Y5Pb3 (space group P63/mcm) by vdW-DF3-opt2 → unit cell volume 461.0 Å³, number of formula units Z 2
Cd2Be3Se5 (space group I-4m2) by r2SCAN → unit cell volume 428.4 Å³, number of formula units Z 2
M-YTaO4 (space group C2/c) by LDA → unit cell volume (Z = 4) 279.6 Å³
GaB3N2As2 (space group Pmm2) by rev-vdW-DF2 → unit cell volume (Z = 1) 111.7 Å³, volume per atom 13.96 Å³
BaSrB2F10 (space group Imm2) by r2SCAN → unit cell volume 362.3 Å³, number of formula units Z 2
Na4H3Cl (space group Pm-3m) by PBE → unit cell volume (8 atoms) 142.6 Å³
Ba2TiSnO6 (space group P4mm) by LDA → unit cell volume (10 atoms) 131.5 Å³, volume per atom 13.15 Å³
LaTi2Al4 (space group I4/mmm) by WC → unit cell volume 262.0 Å³, number of formula units Z 2
InScSe2 (space group C2/m) by r2SCAN → unit cell volume 207.8 Å³, number of atoms in the cell 8
Ta6Mo2W3Co (space group Immm) by EAM (force field) → unit cell volume 396.6 Å³, number of formula units Z 2
AgCuSn2 (space group P3m1) by r2SCAN → unit cell volume (4 atoms) 83.22 Å³
Lu2UO5 (space group Cm) by r2SCAN → unit cell volume (Z = 2) 225.6 Å³
OsO(PO4) (space group C2/c) by r2SCAN → unit cell volume (Z = 4) 344.7 Å³
rock-salt HfC (space group Fm-3m) by PBEsol → unit cell volume (Z = 4) 97.65 Å³
zinc-blende InP (space group F-43m) by PBE → unit cell volume 211.8 Å³, number of atoms in the cell 8
W2GeSi3 (space group Cm) by PBEsol → unit cell volume 165.1 Å³, number of atoms in the cell 12, volume per atom 13.76 Å³
Ba2NiPd3P8 (space group P-4m2) by HSE06 → unit cell volume (14 atoms) 268.6 Å³
Sn2ZnO3 (space group P2_1/m) by rev-vdW-DF2 → unit cell volume (Z = 2) 216.1 Å³
NaHf2N3 (space group P-3m1) by HSE06 → unit cell volume (6 atoms) 74.89 Å³, volume per atom 12.48 Å³
KNaTl2O2 (space group Cm) by SevenNet-l3i5 (machine-learned potential) → unit cell volume 280.4 Å³, number of formula units Z 2
SbSe2 (space group C2) by r2SCAN+D3(BJ) → unit cell volume 655.6 Å³, number of atoms in the cell 24, volume per atom 27.32 Å³
MgCdSSe (space group P6_3mc) by PBEsol → unit cell volume 202.6 Å³, number of formula units Z 2
Ba4Zr3O10 (space group I4/mmm) by r2SCAN+rVV10 → unit cell volume (34 atoms) 529.7 Å³, volume per atom 15.58 Å³
galena (PbS) by r2SCAN → unit cell volume (8 atoms) 213.3 Å³, volume per atom 26.66 Å³